First-principles data

C4H14MnN8O6 (P-1) by r2SCAN+rVV10 => bulk modulus 24 GPa
B1 F1 Se1 (R3m) by PET-MAD-S 1.6+D3(BJ) (machine-learned potential) => bulk modulus 33 GPa